Simulation summary

DFT-r2SCAN run on calcium silver germanide (Ca₆Ag₃Ge₅) in Cm, (20-1) facet, CaAg termination above Ca and, on the other side, Ca termination above CaGe, Ca and Ge finished: mean E_surf = 0.61 J/m², half the trace of the mean surface stress tensor (tensile positive) = 0.6 N/m
DFT-r2SCAN run on bismuth indium gallium sulfide (BiInGa₂S₆) in C2/c finished: energy above the convex hull = 46 meV per atom, cohesive energy E_c = 3.47 eV per atom, theoretical density = 4.68 g/cc, formation energy with SOC = -0.628 eV per atom
DFT-r2SCAN run on La-Mg-Ag compound LaMg₂Ag₄ in I4/mmm finished: volume = 21 Å^3/atom
DFT-r2SCAN run on Ca3Au2Ga9 in Immm finished: average atomic basin volume of calcium from Bader analysis = 13.7 Å^3, average atomic basin volume of gold from Bader analysis = 24.7 Å^3, average atomic basin volume of gallium from Bader analysis = 19.7 Å^3